Simulation summary

Task: estimate the r²SCAN result for NaSrP<sub>3</sub>O<sub>9</sub> (P-1).
Answer: Fröhlich coupling constant α for electrons 2.74, electron-polaron binding energy E<sub>b</sub> 170 meV, electron polaron mass 0.90 m_0, Frohlich coupling strength for holes 9.58 and effective longitudinal optical phonon frequency 60 meV

Q: What does r²SCAN+rVV10 and r²SCAN give for BaSn<sub>2</sub>S<sub>5</sub> (Pccn)?
A: The Fröhlich coupling constant α for electrons is 1.06, the electron-polaron binding energy E<sub>b</sub> is 32 meV, the electron polaron mass is 0.45 m_0 and the effective longitudinal optical phonon frequency is 30 meV.

Task: estimate the r²SCAN+rVV10 and r²SCAN result for SrSb<sub>2</sub>O<sub>4</sub> (C2/m).
Answer: Fröhlich coupling constant α for electrons 2.86, electron-polaron binding energy E<sub>b</sub> 161 meV, Frohlich coupling strength for holes 3.91, hole polaron binding energy 221 meV and effective longitudinal optical phonon frequency 55 meV

Q: What does r²SCAN+rVV10 and r²SCAN give for LaAgSnTe<sub>3</sub> (P2<sub>1</sub>/m)?
A: The Fröhlich coupling constant α for electrons is 0.990, the electron-polaron binding energy E<sub>b</sub> is 17 meV, the electron polaron mass is 0.70 m_0, the Frohlich coupling strength for holes is 0.845 and the hole polaron binding energy is 15 meV.

Q: What does r²SCAN give for BaHo<sub>2</sub>PdO<sub>5</sub> (P4/mbm)?
A: The Fröhlich coupling constant α for electrons is 4.75, the electron-polaron binding energy E<sub>b</sub> is 257 meV, the Frohlich coupling strength for holes is 4.33, the hole polaron binding energy is 232 meV and the effective longitudinal optical phonon frequency is 50 meV.

Task: estimate the r²SCAN result for cubic spinel zinc gallate.
Answer: Fröhlich coupling constant α for electrons 1.14, electron-polaron binding energy E<sub>b</sub> 89 meV, electron polaron mass 0.33 m_0, Frohlich coupling strength for holes 3.39, hole polaron binding energy 276 meV and effective longitudinal optical phonon frequency 78 meV

Q: What does r²SCAN give for magnesium hafnate (R-3)?
A: The Fröhlich coupling constant α for electrons is 4.79, the electron-polaron binding energy E<sub>b</sub> is 413 meV and the effective longitudinal optical phonon frequency is 81 meV.

Task: estimate the r²SCAN result for Ba4Bi2O9 (P-1).
Answer: Fröhlich coupling constant α for electrons 2.77, electron-polaron binding energy E<sub>b</sub> 128 meV, electron polaron mass 1.4 m_0 and effective longitudinal optical phonon frequency 44 meV

Task: estimate the r²SCAN+rVV10 and r²SCAN result for chalcopyrite lithium gallium telluride.
Answer: Fröhlich coupling constant α for electrons 0.674, electron-polaron binding energy E<sub>b</sub> 19 meV, electron polaron mass 0.71 m_0, Frohlich coupling strength for holes 0.572, hole polaron binding energy 16 meV and hole effective mass including the polaron correction 0.44 m_0

Q: What does r²SCAN+U give for TbCoO3 (Pnma)?
A: The Fröhlich coupling constant α for electrons is 1.76, the electron-polaron binding energy E<sub>b</sub> is 111 meV and the effective longitudinal optical phonon frequency is 62 meV.

Task: estimate the r²SCAN result for Ca<sub>2</sub>LuNbO<sub>6</sub> (P2<sub>1</sub>/c).
Answer: Fröhlich coupling constant α for electrons 3.00, electron-polaron binding energy E<sub>b</sub> 222 meV, Frohlich coupling strength for holes 4.09, hole polaron binding energy 310 meV and effective longitudinal optical phonon frequency 71 meV

Q: What does r²SCAN give for CaHfO3 (Imma)?
A: The Fröhlich coupling constant α for electrons is 2.80, the electron-polaron binding energy E<sub>b</sub> is 189 meV, the electron polaron mass is 1.3 m_0, the Frohlich coupling strength for holes is 3.48, the hole polaron binding energy is 238 meV and the hole effective mass including the polaron correction is 2.6 m_0.

Task: estimate the r²SCAN result for KPr(SO4)2 (P-1).
Answer: Fröhlich coupling constant α for electrons 10.8, Frohlich coupling strength for holes 16.5 and effective longitudinal optical phonon frequency 47 meV

Task: estimate the r²SCAN+rVV10 and r²SCAN result for RbAuTe (Pmma).
Answer: Fröhlich coupling constant α for electrons 1.53, electron-polaron binding energy E<sub>b</sub> 18 meV, electron polaron mass 0.63 m_0, Frohlich coupling strength for holes 1.48, hole polaron binding energy 17 meV and hole effective mass including the polaron correction 0.84 m_0

Q: What does r²SCAN give for CsSb<sub>2</sub>F<sub>7</sub> (C2/c)?
A: The Fröhlich coupling constant α for electrons is 7.69, the Frohlich coupling strength for holes is 10.0 and the effective longitudinal optical phonon frequency is 32 meV.

Q: What does r²SCAN give for InVO4 (I41/amd)?
A: The Fröhlich coupling constant α for electrons is 5.42, the electron-polaron binding energy E<sub>b</sub> is 324 meV, the Frohlich coupling strength for holes is 5.63 and the effective longitudinal optical phonon frequency is 55 meV.

Q: What does r²SCAN give for alpha-sodium hexafluoroarsenate?
A: The Fröhlich coupling constant α for electrons is 4.36, the electron-polaron binding energy E<sub>b</sub> is 228 meV, the electron polaron mass is 2.8 m_0, the Frohlich coupling strength for holes is 21.8 and the effective longitudinal optical phonon frequency is 49 meV.

Task: estimate the r²SCAN+rVV10 and r²SCAN result for kawazulite (Bi<sub>2</sub>Te<sub>2</sub>Se).
Answer: Fröhlich coupling constant α for electrons 0.311, electron-polaron binding energy E<sub>b</sub> 5.1 meV, electron polaron mass 0.12 m_0, Frohlich coupling strength for holes 0.409, hole polaron binding energy 6.7 meV and hole effective mass including the polaron correction 0.21 m_0

Task: estimate the r²SCAN+rVV10 and r²SCAN result for Ba<sub>4</sub>As<sub>2</sub>S (I-42d).
Answer: Fröhlich coupling constant α for electrons 1.71, electron-polaron binding energy E<sub>b</sub> 38 meV, electron polaron mass 0.79 m_0, Frohlich coupling strength for holes 2.13, hole polaron binding energy 47 meV and hole effective mass including the polaron correction 1.3 m_0

Task: estimate the r²SCAN+rVV10 and r²SCAN result for AgIn3Se5 (P1).
Answer: Fröhlich coupling constant α for electrons 0.354, electron-polaron binding energy E<sub>b</sub> 7.9 meV, electron polaron mass 0.12 m_0, Frohlich coupling strength for holes 0.794, hole polaron binding energy 18 meV and effective longitudinal optical phonon frequency 22 meV